r2SCAN meta-GGA gives NiOs [P4/mmm] a total spin moment per formula unit of 0.00 μB.
HISS predicts that IrYLa2O7 [No. 40] (remark: another spin order may be lower) has a magnetic moment per formula unit of 2.00 μB.
r2SCAN meta-GGA gives NiIrGa [P3m1] a magnetic moment per formula unit of 0.49 μB.
r2SCAN meta-GGA gives V33Cr3B16As6 [I4] a net magnetic moment per formula unit of 0.00 μB.
r2SCAN meta-GGA gives Zn2AuRh [No. 47] a net magnetic moment of 0.00 μB/formula unit.
r2SCAN meta-GGA predicts that PbCoRh2 [No. 139] (remark: doubtful: it relaxed to a cell whose proportions differ from the given one's by over 8%; another spin order may be lower) has a magnetic moment of 2.49 μB/formula unit.
r2SCAN meta-GGA predicts that MnSr2LiN4 [No. 4] has a net magnetic moment of 0.00 μB/formula unit.
HSE06+D3 gives CuNO3 [Pnma] a magnetic moment of 0.00 μB/formula unit.
r2SCAN+U+rVV10 gives aluminum molybdate (Al2Mo3O12) [No. 230] a magnetic moment of 0.00 μB/formula unit.
r2SCAN meta-GGA predicts that Cu5IrLa3 [No. 187] has a total spin moment of 0.00 μB per formula unit.
r2SCAN meta-GGA predicts that Ir2GaB [Amm2] has a magnetic moment per formula unit of 0.00 μB.
r2SCAN+U+rVV10 predicts that vanadium(II) chloride (VCl2) [No. 163] has a net moment per formula unit of 0.00 μB.
r2SCAN+rVV10 gives Cu2LiP2 [No. 139] a total spin moment of 0.00 μB/formula unit.
r2SCAN meta-GGA gives CsLi2O3H3 [No. 11] a total spin moment of 0.00 μB/formula unit.
r2SCAN meta-GGA predicts that Ba4InIr3O12 [C2/m] has a net magnetic moment per formula unit of 0.00 μB.
DFT (PBE) gives ZnMn6Ge [No. 123] (remark: not the ground state) a net magnetic moment of 10.35 μB/formula unit.
r2SCAN meta-GGA predicts that Hf3Ru3GeAs2 [P-62m] has a net moment of 0.00 μB per formula unit.
DFT (PBEsol) predicts that CrMnTiO6 [No. 149] (remark: not the ground state) has a net magnetic moment of 5.00 μB per formula unit.
r2SCAN meta-GGA gives AlTaSi [No. 63] a net moment of 0.00 μB/formula unit.
r2SCAN meta-GGA predicts that LaAlO3 [I4/mcm] has a total spin moment per formula unit of 0.00 μB.
r2SCAN meta-GGA predicts that W3HfRb2O12 [No. 166] has a magnetic moment per formula unit of 0.00 μB.
HSE06 hybrid DFT predicts that AlInHgTe4 [No. 82] has a net magnetic moment of 0.00 μB/formula unit.
MS-B86bl gives Heusler SnCo2Hf a net magnetic moment of 2.0 μB/formula unit.
DFT (PBE) predicts that scheelite-type lithium gadolinium fluoride has a total spin moment of 0.00 μB per formula unit.